DFT results

PBEsol run on IrCo4Ag3 (P3m1) (remark: another spin order may be lower) finished: total spin moment per formula unit = 6.99 μB
WC run on Mn5WTi4 (No. 123) (remark: other calculations of this phase find no net moment) finished: total spin moment per formula unit = 1.60 μB
r2SCAN+rVV10 run on In2Te3 (P21/c) finished: total spin moment per formula unit = 0.00 μB
rVV10 run on WVSe2Te2 (No. 187) (remark: another spin order may be lower) finished: total spin moment per formula unit = 0.96 μB
r2SCAN run on Pt8La2B (No. 38) finished: total spin moment per formula unit = 0.00 μB
r2SCAN run on Ni5PdIr (No. 44) (remark: another spin order may be lower) finished: total spin moment per formula unit = 4.48 μB
r2SCAN run on GaVSc2C (No. 123) finished: total spin moment per formula unit = 1.78 μB
r2SCAN+rVV10 run on Al2Te5 (No. 12) finished: total spin moment per formula unit = 0.00 μB
r2SCAN+rVV10 run on HgAg2SiTeSe3 (No. 8) finished: total spin moment per formula unit = 0.00 μB
r2SCAN run on Al2Gd2SrO7 (No. 139) finished: total spin moment per formula unit = 0.00 μB
r2SCAN+U+rVV10 run on TiPtSF6 (No. 59) (remark: the magnetic order is undecided) finished: total spin moment per formula unit = 0.82 μB
r2SCAN run on AlCu4Y (No. 65) finished: total spin moment per formula unit = 0.00 μB
r2SCAN run on Rb2MgWO10P2 (No. 1) finished: total spin moment per formula unit = 0.00 μB
PBEsol run on Ba2OsBiO6 (R-3) (remark: other calculations of this phase find no net moment) finished: total spin moment per formula unit = 3.00 μB
r2SCAN run on Y3CeLi4Se8 (No. 166) finished: total spin moment per formula unit = 0.00 μB
r2SCAN run on calcium-ferrite-type CaCr2O4 finished: total spin moment per formula unit = 0.00 μB